DFT results

Crystal & Space group & Method & Remark & Result \\
\hline
Al5 Nb1 Ti6 & P2/m & DFT-r2SCAN & - & cell volume 195.8 Å³; number of atoms in the cell 12 \\
Ca2 Pd1 Pt1 & P4/mmm & optB88-vdW & doubtful: it relaxed to a cell whose proportions differ from the given one's by over 8% & unit-cell volume (Z = 1) 85.37 Å³ \\
silver tetracyanoborate & P$\bar{4}$3m & vdW-DF-cx & - & unit cell volume 189.1 Å³; number of formula units Z 1 \\
V2GaSn & F-43m & DFT-r2SCAN & - & unit cell volume 264.5 Å³; number of formula units Z 4 \\
molybdenum(III) oxide & Pbcn & r2SCAN+U & - & unit cell volume (60 atoms) 714.0 Å³; volume per atom 11.90 Å³ \\
Co2 Nb1 & P6$_3$/mmc & DFT-PBEsol & - & volume of the conventional unit cell 146.4 Å³; number of formula units Z 4 \\
Fe1 K1 O3 & Pm$\bar{3}$m & DFT-r2SCAN & doubtful & cell volume V 55.77 Å³; number of atoms in the cell 5 \\
O6 Pb1 Sn1 Ti2 & I4mm & PET-OMAD-S (machine-learned potential) & - & cell volume V 257.2 Å³; number of atoms in the cell 20 \\
Ge1 Si3 Ti3 V1 & Pm & PET-OMAD-S (machine-learned potential) & - & unit cell volume 113.5 Å³; number of formula units Z 1 \\
PdIn2Se4 & C2/c & r2SCAN+rVV10 & - & conventional cell volume (28 atoms) 689.1 Å³ \\
Al2 Ga1 In1 P2 Sb2 & P2 & PET-OMat-S (machine-learned potential) & - & cell volume 212.6 Å³; number of formula units Z 1 \\
Cd2 Se3 Te3 Zn4 & P3m1 & DFT-PBEsol & - & unit cell volume (12 atoms) 324.0 Å³ \\
Cl4 Fr2 Mn1 & I4/mmm & r2SCAN+U+rVV10 & - & cell volume (Z = 2) 453.6 Å³ \\
Ge3 La4 Si1 Zn4 & C2 & DFT-HSE06 & - & volume of the unit cell (24 atoms) 552.9 Å³ \\
Ag1 Al4 Ca2 Zn3 & P$\bar{4}$m2 & DFT-r2SCAN & - & cell volume (Z = 1) 195.3 Å³ \\
Gd1 H3 Ni1 O7 S1 & Pnma & r2SCAN+U & - & conventional cell volume (Z = 4) 529.9 Å³; volume per atom 10.19 Å³ \\